{"formula": "Cr2ZnF12", "sg": "P-1, triclinic", "xc": "r2SCAN+U+rVV10", "effective mass of holes within the layers [m_0]": 22, "m*_DOS,h [m_0]": 13, "effective density of states at the valence band edge at room temperature [cm⁻³]": 1.2e+21, "spacing between the uppermost valence band and the next one of like spin [eV]": 0.01, "energy spacing ΔE between the α- and β-spin valence-band tops [eV]": 0.82}
{"formula": "F-43m AlAs(110) on Pnma LaRhO3(001)", "xc": "r2SCAN+rVV10 with HSE06 band edges", "ΔEv (AlAs relative to LaRhO3) [eV]": 0.88, "ΔEc (AlAs relative to LaRhO3) [eV]": 0.71}
{"formula": "MoK2O4", "sg": "C2/m, monoclinic", "xc": "DFT-r2SCAN", "hole polaron level above the VBM [eV]": 2.32, "STH binding energy [eV]": 0.72, "O-centered hole polaron level depth [eV]": 2.32}
{"formula": "Hf6N2O", "sg": "P-31m, trigonal", "case": "neutral V_Hf defect, vs. pure elements, 27 atoms/cell", "xc": "DFT-r2SCAN", "formation energy [eV]": 3.5}